Q: What does GGA-PBE give for Ti2CN [R-3m]?
A: The magnetic moment is 0.00 μB per formula unit.

Task: estimate the r2SCAN+rVV10 result for C2HN7O6 [P21/c].
Answer: magnetic moment 0.00 μB per formula unit